First-principles data

r2SCAN gives RbSc2Ti3N6 in P-3m1 a net magnetic moment of 0.00 μB per formula unit.